1. NbPtCu4 (space group F-43m), under biaxial strain of -0.8% in the (110) plane: MACE-MPA-0 (machine-learned potential) minimum optical phonon frequency ω_min at the Γ point (imaginary modes negative) 88.85 1/cm